{"formula": "La4CoGe", "sg": "C2/c", "xc": "r2SCAN meta-GGA", "site moments (Co) [μB]": 0.73}
{"formula": "LaBa", "sg": "P4/nmm, #129", "xc": "r2SCAN meta-GGA", "site moments (Ba) [μB]": -0.15, "site moments (La) [μB]": 0.16}
{"formula": "ULiKBr6", "sg": "P-31c, #163", "xc": "r2SCAN+U", "site moments (U) [μB]": 1.97}
{"formula": "UGdH2I4", "sg": "P-6m2, #187", "xc": "r2SCAN+rVV10", "site moments (U) [μB]": 2.36}
{"formula": "Mo2Co6P3", "sg": "Pmmn", "xc": "r2SCAN meta-GGA", "site moments (Mo) [μB]": 0.10}
{"formula": "Sn2In2La5", "sg": "Cmce, #64", "xc": "r2SCAN meta-GGA", "site moments (In) [μB]": 0.07}
{"formula": "PuLiOTe", "sg": "P4/nmm, #129", "xc": "r2SCAN meta-GGA", "site moments (Pu) [μB]": 4.41, "site moments (O) [μB]": -0.04}
{"formula": "Ba2GeN", "sg": "Pnma, #62", "xc": "r2SCAN+rVV10", "site moments (N) [μB]": 0.07}
{"formula": "Tl3Fe2Cl8", "sg": "P-1", "xc": "r2SCAN+U+rVV10", "site moments (Fe) [μB]": 3.71}
{"formula": "Na2CrTiSe4", "sg": "P2/m", "xc": "r2SCAN meta-GGA", "site moments (Cr) [μB]": 3.06, "site moments (Ti) [μB]": 0.82}
{"formula": "NpCrLa2S6", "sg": "P2_1/c, #14", "xc": "r2SCAN meta-GGA", "site moments (Cr) [μB]": 2.88, "site moments (Np) [μB]": 3.49}
{"formula": "Mg2HfCo9", "sg": "R-3m", "xc": "r2SCAN meta-GGA", "site moments (Mg) [μB]": -0.10, "site moments (Hf) [μB]": -0.38}
{"formula": "CsK2NpO4", "sg": "C2/m", "xc": "r2SCAN meta-GGA", "site moments (Np) [μB]": 1.72}
{"formula": "Pu3Fe2N6", "sg": "I4/mmm, #139", "xc": "r2SCAN meta-GGA", "site moments (Fe) [μB]": -1.71}
{"formula": "Tl2Co(SO4)2·6H2O", "sg": "P2_1/c, #14", "xc": "r2SCAN+U", "site moments (Co) [μB]": 2.64}
{"formula": "Au5HfSc4", "sg": "P4/mmm, #123", "xc": "r2SCAN meta-GGA", "site moments (Hf) [μB]": 0.30}
{"formula": "MoCaF6", "sg": "R-3, #148", "xc": "r2SCAN+U", "site moments (Mo) [μB]": 1.13}